According to DFT-r2SCAN, Sc2 Se1 Te1 (R3m) has a stiffness matrix element C11 of 129 GPa, a stiffness matrix element C12 of 41.3 GPa, a stiffness matrix element C13 of 55.5 GPa, a stiffness matrix element C33 of 144 GPa, a stiffness matrix element C44 of 56.4 GPa and a stiffness matrix element C14 of -10.5 GPa.
According to r²SCAN+rVV10 with HSE06 band edges, F-site Cl (Cl_F) in C20H10BF2N3S4 (P-1) (2i, frac. coords. 0.09 0.82 0.14, atomic μ fixed by the host's decomposition phases) has an E_form at the VBM (q = 0) of 1.08 eV.
At the DFT-r2SCAN level, Ca3 Cu8 Pd1 (R3m) shows a C_abs/V of a small sphere in water (400–700 nm) of 26 μm²/μm³ and a C_abs/V of a small sphere in water (700–1350 nm) of 4.0 μm²/μm³.
According to DFT-HSE06, a native Ba interstitial (Ba_i) in Ba3 F10 Hf1 (Cmcm) (remark: further charges may be stable) has an ε(2+/+) − Ev of 6.68 eV, an Ec − ε(2+/+) of 2.27 eV, an ε(+/0) − Ev of 7.52 eV and an Ec − ε(+/0) of 1.43 eV.
According to r²SCAN+rVV10, P-6m2 InSe(0001) on I41/amd ScVO4(100) has a work of separation (WoS) of 0.25 J/m^2, a shortest distance across the interface of 3.17 Å and a potential step due to the interface dipole of 0.08 eV.
According to r²SCAN+rVV10, EuOI (P4/nmm) has a bulk/shear modulus ratio of 1.68, a longitudinal acoustic velocity of 2.98 km/s, a transverse wave speed cT of 1.72 km/s, an average elastic wave velocity vm of 1.91 km/s, a TD of 195 K and a minimum lattice thermal conductivity of 0.42 W/m-K.
At the DFT-r2SCAN level, CaAgTeCl (R-3m) shows a me* of 0.29 m_e.
At the DFT-r2SCAN level, Ag2 Cr2 S6 Sn1 (C2/m) (C2/m site ordering, fraction of unlike pairs = 33%) (remark: doubtful: the cells may differ in a second way, such as a distortion that only some of them made, so their differences needn't come from the stated change) shows a heat of formation of -0.64 eV per atom.
According to r²SCAN + spin-orbit coupling, hole-type charge carriers in Ag8 Se1 Te3 (P1) (remark: The undoped crystal's own electrons and holes change the coefficient by 10 μV/K or more up to 10¹⁹ per cm³ at 600 K and up to 10²⁰ at 900 K, and the second set's often at heavier doping and lower temperature too. Those values, of which some even have their sign reversed, hang on the gap, and on giving electrons and holes the same relaxation time. r2SCAN usually makes a gap too narrow. HSE06 gives these bands a gap of 0.56 eV) has a (S²σ/τ)_max at T = 300 K of 11 ×10¹⁰ W/(m K² s), a (S²σ/τ)_max at T = 600 K of 20 ×10¹⁰ W/(m K² s) and a (S²σ/τ)_max at T = 900 K of 26 ×10¹⁰ W/(m K² s).
At the DFT-HSE06 level, arsenic triselenide (P21/m) shows a calculated direct band gap of 1.06 eV. Experiment gives As2Se3 (phase not stated) a smallest direct gap of 2.0 eV (single crystal, 300 K, optical absorption).
At the r²SCAN+U level, Ac1 Cu2 La3 O8 (P4mm) shows an EFG tensor eigenvalue Vzz for Ac of -18.4 ×10²¹ V/m² and a quadrupole asymmetry parameter for actinium of 0.00.
At the DFT-r2SCAN level, Cs1 Cu3 F12 K4 (Im-3) shows a plasma frequency of 0.24 eV, a square root of the mean-square Fermi velocity of 0.18 ×10⁵ m/s, a ρ0λ product of 162 ×10⁻¹⁶ Ω m² and a transport spin polarization Pt of 100 %.